Calculated properties

With PBEsol, we obtain for Mn4Co2SnSi in P-4m2 (remark: doubtful) a cell volume of 94.32 Å³ and a number of formula units Z of 1.
Calculations on 14H-PbI2 in P3m1 with r2SCAN+rVV10 yield a cell volume of 889.5 Å³ and a number of atoms in the cell of 21.
Calculations on Hf3TiSe8 in C2/m with r2SCAN+D3(BJ) yield a cell volume of 583.1 Å³ and a number of formula units Z of 2.
With r2SCAN, we obtain for AlGe2O5(OH) in Pnma a cell volume of 342.0 Å³ and a number of formula units Z of 4.